Calculated properties

| Formula | Symmetry | Theory | Result |
|---|---|---|---|
| Fe$_6$CoPt | P4/mmm | DFT (PBEsol) | volume of the unit cell 94.23 Å³; number of formula units Z 1; volume per atom 11.78 Å³ |
| Y$_4$Sb$_3$Bi | Pmmm | DFT (PBEsol) | conventional cell volume 232.6 Å³; number of formula units Z 1 |
| Ba3As4 | Fdd2 | r2SCAN+rVV10 | volume of the conventional unit cell 1831 Å³; number of formula units Z 8 |
| Y$_2$SiI$_2$ | R-3m | r2SCAN+rVV10 | conventional cell volume (hexagonal axes, Z = 3) 484.3 Å³ |
| L21 Fe$_2$TiGa | - | r2SCAN meta-GGA | unit cell volume 211.8 Å³; number of atoms in the cell 16 |
| NaZn$_{13}$ | Fm-3c | SevenNet-l3i5 (machine-learned potential) | unit-cell volume 1856 Å³; number of formula units Z 8 |
| SrCaCu4S4 | P21/m | r2SCAN+rVV10 | unit cell volume 344.8 Å³; number of formula units Z 2 |
| YRhPO | P4/nmm | r2SCAN meta-GGA | conventional cell volume (8 atoms) 124.4 Å³ |
| LiLaO$_2$ | R-3m | DFT (PBEsol) | unit cell volume (hexagonal axes) 168.2 Å³; number of atoms in the cell 12 |
| Sr(PF$_6$)F | P-1 | r2SCAN meta-GGA | cell volume V 234.7 Å³; number of formula units Z 2; volume per atom 13.04 Å³ |
| KMo(SO4)2 | P-3 | r2SCAN+U | volume of the conventional unit cell 167.9 Å³; number of atoms in the cell 12 |
| WSb2O6 | Pc | HSE06 hybrid DFT | unit cell volume 260.3 Å³; number of atoms in the cell 18 |
| Ni$_3$Ir | Imm2 | r2SCAN meta-GGA | cell volume V 93.20 Å³; number of formula units Z 2; volume per atom 11.65 Å³ |
| NbInPb | Cmcm | DFT (PBEsol) | conventional cell volume 257.6 Å³; number of formula units Z 4 |
| MnNiF$_4$ | Cmmm | PET-OMat-S (machine-learned potential) | volume of the conventional unit cell 151.4 Å³; number of atoms in the cell 12 |
| Zn$_6$TiO$_8$ | Fm-3m | rigid-ion Morse (force field) | cell volume (Z = 4) 593.2 Å³; volume per atom 9.886 Å³ |